Simulation summary

* rhombohedral Zn3Be2SSe4 in R3m: LDA+U volume of the conventional unit cell (hexagonal axes) 562.0 Å³, number of atoms in the cell 30, volume per atom 18.73 Å³
* tetragonal Sc-Zr-Bi compound ScZrBi in I4/mmm: GGA-PBEsol cell volume (Z = 4) 280.2 Å³
* triclinic lithium nitridoferrate(II) in P-1: r²SCAN volume of the conventional unit cell 151.1 Å³, number of atoms in the cell 14
* monoclinic rubidium cerium cadmium sulfide (Rb3Ce2CdS6) in C2/m: r2SCAN+rVV10 conventional cell volume (24 atoms) 666.2 Å³, volume per atom 27.76 Å³
* 2H-tungsten(IV) sulfide: DFT-LDA unit cell volume (6 atoms) 102.6 Å³
* rhombohedral lithium manganese vanadium fluoride (Li2MnVF6) in R3: r2SCAN+U unit cell volume (hexagonal axes) 680.4 Å³, number of atoms in the cell 60
* trigonal WNbSi2C4 in P3m1: HSE cell volume 93.91 Å³, number of formula units Z 1
* Ruddlesden-Popper ZrSr2O4 in I4/mmm: r²SCAN volume of the unit cell (14 atoms) 216.2 Å³
* orthorhombic rubidium silver scandium fluoride (RbAgScF6) in Imma: r2SCAN+rVV10 conventional cell volume 613.4 Å³, number of formula units Z 4
* orthorhombic actinium vanadium oxide (AcVO4) in Pnma: r2SCAN+rVV10 cell volume 338.2 Å³, number of atoms in the cell 24, volume per atom 14.09 Å³
* MgZnO2 in R3m: r²SCAN unit cell volume (hexagonal axes) 141.9 Å³, number of formula units Z 3
* orthorhombic silver copper gallium telluride (AgCu2GaTe4) in Amm2: r²SCAN unit cell volume (16 atoms) 440.8 Å³
* rhombohedral Hf5C4O in R-3m: r²SCAN conventional cell volume (hexagonal axes) 372.4 Å³, number of formula units Z 3
* cubic copper tin tungsten selenide (Cu6SnWSe8) in F-43m: r²SCAN volume of the conventional unit cell 1441 Å³, number of atoms in the cell 64
* orthorhombic Au2SrGeS4 in I222: GGA-PBEsol cell volume V (Z = 2) 371.8 Å³
* monoclinic niobium selenide (Nb2Se3) in P2_1/m: GGA-PBE volume of the unit cell 206.0 Å³, number of atoms in the cell 10
* monoclinic PtLa4Te2S in P2/m: r2SCAN+rVV10 volume of the unit cell (Z = 1) 242.2 Å³
* tetragonal Mg-In-Bi compound Mg2InBi5 in I4/mmm: r²SCAN (remark: doubtful: it relaxed to a cell whose proportions differ from the given one's by over 8%) unit-cell volume (Z = 2) 459.5 Å³, volume per atom 28.72 Å³
* monoclinic yttrium scandium selenide (YScSe2) in Cm: GGA-PBEsol cell volume (8 atoms) 171.7 Å³, volume per atom 21.46 Å³
* Zr3V3Ir2 in Pmm2: HSE conventional cell volume (8 atoms) 131.6 Å³
* tetragonal Sc-Os-Ga compound ScOsGa2 in P4/mmm: r²SCAN cell volume V 64.64 Å³, number of formula units Z 1, volume per atom 16.16 Å³
* ThCu2Ge2 in I4/mmm: r²SCAN unit cell volume 175.4 Å³, number of atoms in the cell 10, volume per atom 17.54 Å³
* tetragonal strontium copper sulfide (SrCu2S2) in I4/mmm: GGA-PBEsol conventional cell volume (Z = 2) 172.0 Å³
* orthorhombic Pb2CSn in Ama2: r²SCAN cell volume V (16 atoms) 419.6 Å³
* rhombohedral praseodymium nickel oxide (PrNiO3) in R-3c: r²SCAN (remark: doubtful: the cells may be in different spin or electronic states, so their differences needn't come from the stated change) unit cell volume (hexagonal axes) 330.0 Å³, number of formula units Z 6
* monoclinic lithium cerium osmium oxide (LiCe2OsO6) in P2_1/c: SevenNet-0 (machine-learned potential) volume of the conventional unit cell 242.1 Å³, number of formula units Z 2, volume per atom 12.10 Å³
* L12 Pt3In in Pm-3m: GGA-PBEsol cell volume 63.66 Å³, number of atoms in the cell 4
* Fe2ZrSi2 in I4/mmm: GGA-PBEsol cell volume V 134.2 Å³, number of atoms in the cell 10
* rhombohedral Zn4Te3Se in R-3m: HSE06+D3 conventional cell volume (hexagonal axes) 1302 Å³, number of formula units Z 6
* monoclinic Hg2GeTe4 in C2: PET-OMAD-S (machine-learned potential) conventional cell volume 442.7 Å³, number of formula units Z 2
* trigonal KGeO6I in P312: HSE conventional cell volume (9 atoms) 133.1 Å³
* tetragonal zinc tin lead antimonide (Zn2SnPbSb4) in I-4: r²SCAN unit-cell volume (Z = 2) 516.3 Å³